Simulation summary

* Y2ScInN4 (Cm): PBE hole mass (harmonic mean over directions) 0.565 m_e, shear modulus (Hill average) 93.98 GPa, Young's modulus (Hill average) 235.2 GPa
* GePbC2 (P-4m2): PBEsol+D3(BJ) hole mass (harmonic mean over directions) 0.150 m_e